With DFT (PBEsol), we obtain for Sc4BiSe3 (I4/mmm) a volume per atom of 21.4 Å3/atom. Calculations on ordered MnBr0.5Cl1.5 (C2/m, no. 12) with r²SCAN+U+rVV10 yield a largest sphere-integrated spin magnetisation of 4.49 μ_B. Calculations on Mn2PdAu9 (P4/mmm, no. 123) with r2SCAN meta-GGA yield a mean Mn Bader volume of 11.2 Å^3, a mean Pd Bader volume of 15.6 Å^3 and a mean Au Bader volume of 18.5 Å^3. Calculations on n-type carriers in RbCdAuS2 (Pcca, no. 54) with r²SCAN+SOC yield a Seebeck coefficient (1e+18 cm⁻³ doping, 300 K) of -442 μV/K, a Seebeck coefficient (1e+19 cm⁻³ doping, 300 K) of -248 μV/K and a Seebeck coefficient (1e+20 cm⁻³ doping, 300 K) of -85 μV/K. With r²SCAN+rVV10, we obtain for ordered K0.5Li0.5NpSe2 (Cmcm, no. 63) a volume per atom of 27.6 Å3/atom. Calculations on PtCu6Al (P-6m2, no. 187) (same cell size and shape as PtCu6In) with WC yield a calculated bandgap energy of 0.00 eV. Calculations on V2Te2O7F2 (P-1, no. 2) with r²SCAN+U+rVV10 and HSE06 yield a vibrational frequency with the highest IR intensity of 601 cm⁻¹, an integrated IR intensity (strongest peak) of 1527 km/mol, a total integrated IR intensity of 10930 km/mol and a largest ω_LO among the polar modes of 1028 cm⁻¹. Calculations on KNdO2 (R-3m, no. 166) with r2SCAN meta-GGA yield a rigidity modulus of 46 GPa and a Young's modulus of 115 GPa. With r2SCAN meta-GGA, we obtain for NaPbP3O9 (P-1, no. 2) a mean Bader effective charge Q_B of Na of 0.90 e, a mean Bader effective charge Q_B of Pb of 1.59 e, a mean Bader effective charge Q_B of P of 3.87 e and a mean Bader effective charge Q_B of O of -1.57 e. With r²SCAN+rVV10 and r²SCAN, we obtain for rock-salt RbBr a Fröhlich α (electrons) of 3.34, an electron-polaron binding energy E_b of 56 meV, an electron polaron effective mass of 0.77 m₀, a hole–LO-phonon Fröhlich coupling α_h of 8.37 and an average energy of the polar longitudinal-optic modes of 16 meV. Calculations on a (30-1)-oriented ordered ZnTe0.5Se0.5 surface (Cm, no. 8) (terminated by Zn2TeSe (out of Zn3Te2Se2) over Zn, from the bulk band edges) with r²SCAN+rVV10 yield an E_vac − E_CBM of 3.98 eV. With r²SCAN+rVV10, we obtain for C14H10N2O5Zn (P2/c) an interlayer binding energy without relaxation of the isolated layer of 35.1 meV/Å², a repeat distance per layer in the bulk of 6.38 Å and a closest interlayer contact distance of 1.63 Å. With r²SCAN+rVV10, we obtain for Ca2GaSbSe5 (Cmc2_1, no. 36) (T = 300 K) an ω at 50% κ_ph accumulation (100 nm grains) of 46 cm⁻¹ and an ω at 90% κ_ph accumulation (100 nm grains) of 144 cm⁻¹. With r²SCAN+rVV10, we obtain for Rb2HgI2Cl2 (P2_1/m, no. 11) a mean Rb Bader volume of 28.4 Å^3, a mean Hg Bader volume of 25.3 Å^3, a mean I Bader volume of 52.3 Å^3 and a mean Cl Bader volume of 33.3 Å^3. Calculations on LuCo3B2 (P6/mmm) with PBE0 yield a heat of formation of -0.29 eV per atom. Calculations on Pd4In3Ga (R3) with r2SCAN meta-GGA (remark: metallic, and in good metals electrons carry most of the heat) yield a B/G of 3.29, a longitudinal wave velocity of 4.18 km s⁻¹, a shear sound velocity of 1.94 km s⁻¹, an average speed of sound of 2.19 km s⁻¹, a Debye temperature of 253 K and a minimum lattice contribution to the thermal conductivity of 0.67 W/m-K.